| compound | space group | functional | remark | result |
|---|---|---|---|---|
| Sr$_{2}$Bi$_{3}$ | Pnna, #52 | r2SCAN+SOC | The undoped crystal's own electrons and holes change the coefficient by 10 μV/K or more up to 10²¹ per cm³ at 300 K, up to 10²¹ at 600 K and up to 10²¹ at 900 K, and the second set's often at heavier doping and lower temperature too. Those values, of which some even have their sign reversed, hang on the overlap, and on giving electrons and holes the same relaxation time. r2SCAN can close a real gap. HSE06 gives these bands no gap | relaxation-time-normalized electrical conductivity of the undoped crystal at room temperature 120 ×10¹⁸ per Ω m s; relaxation-time-normalized electrical conductivity of the undoped crystal at 600 K 120 ×10¹⁸ per Ω m s; relaxation-time-normalized electrical conductivity of the undoped crystal at 900 K 120 ×10¹⁸ per Ω m s |
| Ti$_{2}$NiRuSb$_{2}$ | I$\bar{4}$2d, #122 | r2SCAN+SOC | The undoped crystal's own electrons and holes change the coefficient by 10 μV/K or more up to 10¹⁹ per cm³ at 600 K and up to 10²⁰ at 900 K, and the second set's often at heavier doping and lower temperature too. Those values, of which some even have their sign reversed, hang on the gap, and on giving electrons and holes the same relaxation time. HSE06 gives these bands a gap of 0.75 eV | intrinsic a-axis conductivity per unit relaxation time (σ$_{a}$/τ) at room temperature 0.00022 ×10¹⁸ per Ω m s; intrinsic a-axis conductivity per unit relaxation time (σ$_{a}$/τ) at T = 600 K 0.068 ×10¹⁸ per Ω m s; intrinsic a-axis conductivity per unit relaxation time (σ$_{a}$/τ) at T = 900 K 0.64 ×10¹⁸ per Ω m s; σ$_{cc}$/τ at zero doping and T = 300 K 0.00017 ×10¹⁸ per Ω m s; σ$_{cc}$/τ at zero doping and T = 600 K 0.049 ×10¹⁸ per Ω m s; σ$_{cc}$/τ at zero doping and T = 900 K 0.43 ×10¹⁸ per Ω m s |
| Ca$_{3}$In$_{2}$As$_{4}$ | Pnnm, #58 | r2SCAN+SOC | The undoped crystal's own electrons and holes change the coefficient by 10 μV/K or more up to 10¹⁸ per cm³ at 900 K, and the second set's often at heavier doping and lower temperature too. Those values hang on the gap, and on giving electrons and holes the same relaxation time. r2SCAN usually makes a gap too narrow. HSE06 gives these bands a gap of 0.82 eV | relaxation-time-normalized electrical conductivity of the undoped crystal at room temperature 3.2e-06 ×10¹⁸ per Ω m s; relaxation-time-normalized electrical conductivity of the undoped crystal at 600 K 0.0041 ×10¹⁸ per Ω m s; relaxation-time-normalized electrical conductivity of the undoped crystal at 900 K 0.062 ×10¹⁸ per Ω m s |
| TaRhSi | Pnma, #62 | HSE06+SOC | - | intrinsic a-axis conductivity per unit relaxation time (σ$_{a}$/τ) at room temperature 50 ×10¹⁸ per Ω m s; intrinsic a-axis conductivity per unit relaxation time (σ$_{a}$/τ) at T = 600 K 51 ×10¹⁸ per Ω m s; intrinsic a-axis conductivity per unit relaxation time (σ$_{a}$/τ) at T = 900 K 54 ×10¹⁸ per Ω m s; relaxation-time-normalized electrical conductivity of the undoped crystal parallel to the b axis at room temperature 81 ×10¹⁸ per Ω m s; relaxation-time-normalized electrical conductivity of the undoped crystal parallel to the b axis at 600 K 86 ×10¹⁸ per Ω m s; relaxation-time-normalized electrical conductivity of the undoped crystal parallel to the b axis at 900 K 91 ×10¹⁸ per Ω m s |
| MgHg$_{2}$S$_{3}$ | Cmc2$_{1}$, #36 | r2SCAN+SOC | The undoped crystal's own electrons and holes change the coefficient by 10 μV/K or more up to 10¹⁸ per cm³ at 900 K, and the second set's often at heavier doping and lower temperature too. Those values hang on the gap, and on giving electrons and holes the same relaxation time. r2SCAN usually makes a gap too narrow. HSE06 gives these bands a gap of 1.74 eV | intrinsic a-axis conductivity per unit relaxation time (σ$_{a}$/τ) at T = 600 K 7e-05 ×10¹⁸ per Ω m s; intrinsic a-axis conductivity per unit relaxation time (σ$_{a}$/τ) at T = 900 K 0.0055 ×10¹⁸ per Ω m s; relaxation-time-normalized electrical conductivity of the undoped crystal parallel to the b axis at 600 K 7.1e-05 ×10¹⁸ per Ω m s; relaxation-time-normalized electrical conductivity of the undoped crystal parallel to the b axis at 900 K 0.0056 ×10¹⁸ per Ω m s; σ$_{cc}$/τ at zero doping and T = 600 K 7.3e-05 ×10¹⁸ per Ω m s; σ$_{cc}$/τ at zero doping and T = 900 K 0.0059 ×10¹⁸ per Ω m s |
| Ag3AsS4 | Pmn21 | HSE06+SOC | - | relaxation-time-normalized electrical conductivity of the undoped crystal at 900 K 0.00039 ×10¹⁸ per Ω m s |
| Sr$_{2}$CuZn$_{2}$P$_{3}$ | P6$_{3}$/mmc, #194 | r2SCAN+SOC | The undoped crystal's own electrons and holes change the coefficient by 10 μV/K or more up to 10¹⁹ per cm³ at 600 K and up to 10²⁰ at 900 K, and the second set's often at heavier doping and lower temperature too. Those values hang on the gap, and on giving electrons and holes the same relaxation time. r2SCAN usually makes a gap too narrow. HSE06 gives these bands a gap of 0.81 eV | relaxation-time-normalized electrical conductivity of the undoped crystal at room temperature 0.0030 ×10¹⁸ per Ω m s; relaxation-time-normalized electrical conductivity of the undoped crystal at 600 K 0.28 ×10¹⁸ per Ω m s; relaxation-time-normalized electrical conductivity of the undoped crystal at 900 K 1.6 ×10¹⁸ per Ω m s |
| PbTe | P63/mmc | r2SCAN+SOC | The undoped crystal's own electrons and holes change the coefficient by 10 μV/K or more up to 10²⁰ per cm³ at 300 K, up to 10²¹ at 600 K and up to 10²¹ at 900 K, and the second set's often at heavier doping and lower temperature too. Those values hang on the overlap, and on giving electrons and holes the same relaxation time. r2SCAN can close a real gap. HSE06 gives these bands no gap | intrinsic a-axis conductivity per unit relaxation time (σ$_{a}$/τ) at room temperature 7.9 ×10¹⁸ per Ω m s; intrinsic a-axis conductivity per unit relaxation time (σ$_{a}$/τ) at T = 600 K 12 ×10¹⁸ per Ω m s; intrinsic a-axis conductivity per unit relaxation time (σ$_{a}$/τ) at T = 900 K 17 ×10¹⁸ per Ω m s; σ$_{cc}$/τ at zero doping and T = 600 K 29 ×10¹⁸ per Ω m s; σ$_{cc}$/τ at zero doping and T = 900 K 42 ×10¹⁸ per Ω m s |